ordered ScPdGa0.5Al1.5 in Cm
functional: DFT-r2SCAN
second-order elastic constant C44: 93.2 GPa
second-order elastic constant C55: 69.4 GPa
second-order elastic constant C66: 44.5 GPa
second-order elastic constant C15: -1.8 GPa
second-order elastic constant C25: 3.1 GPa
second-order elastic constant C35: 0.7 GPa

BaSrBiInO6 in P4_2/nnm
functional: DFT-r2SCAN
theoretical band gap E_g: 1.0 eV

ScBiS3 in R3c
functional: DFT-r2SCAN
theoretical minimum direct energy gap: 1.936 eV

CaSi2O5 in P-1
functional: DFT-r2SCAN
constant-volume specific heat capacity at 298 K: 0.719 J g⁻¹ K⁻¹

MnFe4Co4Ni in P4mm, +1.5% uniaxial strain along [110]
functional: DFT-PBEsol
net magnetic moment μ: 1.5 μB per atom

Nb2CoRh in P4/mmm
functional: DFT-r2SCAN
remark: metallic, and in good metals electrons carry most of the heat
Pugh's ratio B/G: 3.27
longitudinal wave speed c_L: 5.47 km s⁻¹
S-wave velocity V_S: 2.55 km s⁻¹
mean sound velocity v_m: 2.87 km s⁻¹
θ_Debye: 346 K
κ_min: 0.97 W/mK

MgCoSi in P4/nmm
functional: DFT-r2SCAN
ρλ along the worst axis: 13.5 ×10⁻¹⁶ Ω m²

LaSn2Sb2 in Cmcm
functional: r2SCAN+rVV10
Sn–Sn nearest-neighbor distance: 3.07 Å
closest Sn–Sb contact distance: 3.09 Å
Sb–Sb nearest-neighbor distance: 3.11 Å
closest La–Sb contact distance: 3.26 Å

CdAlCl4 in P-1
functional: r2SCAN+rVV10
second-order elastic constant C11: 21.2 GPa
second-order elastic constant C12: 6.2 GPa
second-order elastic constant C13: 5.0 GPa
second-order elastic constant C22: 20.8 GPa
second-order elastic constant C23: 6.3 GPa
second-order elastic constant C33: 23.7 GPa

Pt6AuSb in Fm-3m
functional: DFT-HSE06
lowest ω_opt(Γ) (< 0 if imaginary): -25.28 1/cm

CsBiCl14 in P1
functional: r2SCAN+rVV10
Pugh's ratio B/G: 3.40
longitudinal wave speed c_L: 2.11 km s⁻¹
S-wave velocity V_S: 0.97 km s⁻¹
mean sound velocity v_m: 1.09 km s⁻¹
θ_Debye: 101 K
κ_min: 0.22 W/mK

antifluorite dicalcium germanide, -1.5% equibiaxial strain in (001)
functional: DFT (LDA)
theoretical minimum direct energy gap: 0.428 eV

Ce3ZnAlS7 in P6_3, at a temperature of 600 K
functional: DFT-r2SCAN
cubic anharmonic force as a percentage of the harmonic force at classical thermal displacements: 25
four-phonon scattering as a percentage of all scattering of heat-carrying phonons: 12
Wigner coherence term as a percentage of total κ_L: 29

Hf2PdNi3Al2 in P3m1
functional: optPBE-vdW
density of electronic states g(E) within roughly 0.2 eV on either side of the Fermi level: 0.607 states/eV per atom

TiTa2Nb2 in C2/m
functional: DFT-r2SCAN
ρλ along the worst axis: 6.60 ×10⁻¹⁶ Ω m²

magnesium selenate in Cmcm, neutral Se-site vacancy (V_Se), Se-rich limit
functional: DFT-r2SCAN
E_f: 6.4 eV

Al2Ge2O7 in P2_1/c, (010) surface, 2 O termination above Al, from the bulk band edges
functional: DFT-r2SCAN
surface EA: 4.0 eV

IGZO in P2/m, vacancy–Mg defect pair (V_Zn–Mg_Zn), ordered mixed crystal
functional: DFT-r2SCAN
remark: the host may rearrange around Mg_Zn–v_Zn(+1); a lower state of Mg_Zn–v_Zn(+1) may be missing
charge-state transition level (+/2−) referenced to the VBM: 0.22 eV

clinokurchatovite (CaMgB2O5)
functional: DFT-HSE06
theoretical band gap E_g: 7.4 eV

B5N2P2As in I-4m2, 7.5 GPa
functional: PET-OMat-S (machine-learned potential)
volume: 9 Å³ per atom

gallium(III) nitride, (10-10) biaxial strain, ε_∥ = +3%, ε_⊥ = 0
functional: GAM
lowest ω_opt(Γ) (< 0 if imaginary): 134.2 1/cm

SrSi6N8 in Imm2
functional: DFT-r2SCAN
position of the strongest infrared absorption band: 867 1/cm
infrared intensity I_IR of the strongest IR-active phonon: 4807 km/mol
infrared intensity sum: 18128 km/mol
maximum polar LO phonon wavenumber: 1177 1/cm

Pmc21 AlGaN2(110) [wurtzite (10-10)] on Pn-3m Cu2O(111), fit 2
functional: r2SCAN+rVV10
work of separation W_sep: 2.51 J/m^2
shortest interatomic distance across the interface: 1.79 Å
interface dipole: 0.0209 eV

aluminum arsenide, Ge-for-As substitution (Ge_As)
functional: DFT-HSE06
PL band width W(300 K) for electron capture by the 0 state: 0.34 eV

Ta6Nb2Au in C2/m
functional: DFT-r2SCAN
density of states at the Fermi energy: 0.79 per eV per atom

tetragonal PdS(110)/cubic BAs(110) junction
functional: r2SCAN+rVV10
work of separation W_sep: 1.26 J/m^2
shortest interatomic distance across the interface: 1.86 Å
interface dipole: 0.761 eV

Pnma LaInO3(100) on Pnma CaZrO3(001)
functional: r2SCAN+rVV10
work of separation W_sep: 2.62 J/m^2
shortest interatomic distance across the interface: 2.12 Å
interface dipole: 0.274 eV

KTe3O6F in R-3, (10-11) surface, O termination above Te2O2F, from the bulk band edges
functional: DFT-r2SCAN
surface ionisation energy: 7.1 eV

TiRu3O8 in Immm, (110) surface, ending in half a plane of Ti over O
functional: DFT-r2SCAN
γ_surf: 1.9 J/m^2

FeTaSe4 in Pmn21
functional: r2SCAN+rVV10
mass per unit volume: 7.31 g/cc

amorphous Al42.86N14.29O42.86, Au-for-Al substitution (Au_Al), mean value for the sites sampled
functional: DFT-HSE06
remark: this method failed its lab check in oxides; a learned potential made the glass
effective Hubbard correlation energy U of the defect in the -1 charge state: 0.12 eV

Ag5PSe4Br2 in Amm2
functional: r2SCAN+rVV10
CBM effective mass: 0.20 m0